Calculated properties

* Ag$_2$CdSnSe$_2$S$_2$ [C2, monoclinic]: r²SCAN unit-cell volume (16 atoms) 419.0 Å³, volume per atom 26.19 Å³
* ZnAl$_2$SnN$_4$ [Pm, monoclinic]: PBEsol unit cell volume (Z = 1) 95.34 Å³
* SnHgS2 [P3m1]: HSE06 conventional cell volume 122.0 Å³, number of atoms in the cell 4, volume per atom 30.51 Å³
* Pd$_9$SnPb$_2$ [P$\bar{3}$m1, trigonal]: PET-OMat-S (machine-learned potential) cell volume V 205.0 Å³, number of formula units Z 1
* Sn$_2$SbAs [R$\bar{3}$m, rhombohedral]: r²SCAN cell volume (hexagonal axes) 315.5 Å³, number of formula units Z 3, volume per atom 26.29 Å³
* OsO$_2$F$_3$ [P2$_1$/c, monoclinic]: r2SCAN+rVV10 unit cell volume (48 atoms) 620.6 Å³
* K$_3$LaTe$_2$O$_9$ [P6$_3$/mmc, hexagonal]: r²SCAN unit-cell volume 482.7 Å³, number of atoms in the cell 30
* InHgBi$_2$P$_2$ [Pm, monoclinic]: HSE06 unit cell volume (Z = 1) 154.1 Å³
* Y$_5$Te [P4/mmm, tetragonal]: r2SCAN+D3(BJ) volume of the conventional unit cell (6 atoms) 181.7 Å³
* NiGeF$_6$ [R$\bar{3}$, rhombohedral]: MACE-MPA-0 (machine-learned potential) conventional cell volume (hexagonal axes) 288.3 Å³, number of formula units Z 3
* AuGe [P63/mmc]: PBEsol unit cell volume (Z = 2) 77.15 Å³
* MoTi3Si4 [Pmm2]: PBEsol unit cell volume (8 atoms) 115.9 Å³
* vacancy-ordered double perovskite K$_2$HfCl$_6$: r²SCAN volume of the unit cell (36 atoms) 993.4 Å³
* CaLaCuSe$_2$S [Cmcm, orthorhombic]: r2SCAN+rVV10 unit-cell volume (24 atoms) 538.1 Å³
* TlSe [F$\bar{4}$3m, cubic]: PBE volume of the conventional unit cell (8 atoms) 306.8 Å³, volume per atom 38.35 Å³
* Fe4SnSb12 [Im-3]: r²SCAN conventional cell volume 790.5 Å³, number of atoms in the cell 34, volume per atom 23.25 Å³
* LaSnTaO$_6$ [P2$_1$/c, monoclinic]: r2SCAN+rVV10 unit cell volume (Z = 4) 474.1 Å³, volume per atom 13.17 Å³
* GeSb$_2$SeTe$_3$ [Imm2, orthorhombic]: SevenNet-0 (machine-learned potential) cell volume 456.5 Å³, number of atoms in the cell 14
* Si$_2$GeC$_3$ [Cm, monoclinic]: r²SCAN conventional cell volume (48 atoms) 520.6 Å³
* UHf$_4$C$_5$ [R$\bar{3}$m, rhombohedral]: r²SCAN unit-cell volume (hexagonal axes) 391.5 Å³, number of atoms in the cell 30
* Nb$_3$B$_4$ [Immm, orthorhombic]: HSE03 unit cell volume 144.7 Å³, number of atoms in the cell 14
* Cu$_4$Au$_3$Al [P4/mmm, tetragonal]: r²SCAN unit cell volume 112.6 Å³, number of atoms in the cell 8
* Cu4Cd3GeBi4 [P-43m]: vdW-DF3-opt1 cell volume (Z = 1) 263.5 Å³
* Ta$_2$Ni$_2$Be$_{15}$ [R$\bar{3}$m, rhombohedral]: r²SCAN unit cell volume (hexagonal axes, Z = 3) 513.0 Å³